Computed values

Zn4SeS3 (P-43m), S vacancy; DD-RSH-CAM; ε(0/2+) − Ev: 1.95 eV; Ec − ε(0/2+): 1.80 eV; ε(-/0) − Ev: 2.99 eV; Ec − ε(-/0): 0.75 eV; ε(2-/-) − Ev: 3.29 eV; Ec − ε(2-/-): 0.46 eV
AgCuGa₂Se₄ (I4̄, No. 82); r²SCAN; root-mean-square displacement of Ag along one axis at 298 K: 0.155 angstrom; root-mean-square displacement of Cu along one axis at 298 K: 0.141 angstrom; root-mean-square displacement of Ga along one axis at 298 K: 0.105 angstrom; root-mean-square displacement of Se along one axis at 298 K: 0.106 angstrom
La4CoZn3 (P4/mmm); r²SCAN; La 5d PDOS at EF (states/eV/La atom): 1.11; La 4f PDOS at EF (states/eV/La atom): 0.11; Co 3d PDOS at EF (states/eV/Co atom): 0.26; Zn 3d PDOS at EF (states/eV/Zn atom): 0.018
TaNb2WSe8 (Pmm2); GFN1-xTB (tight binding); cell volume per atom: 18.5 A^3/atom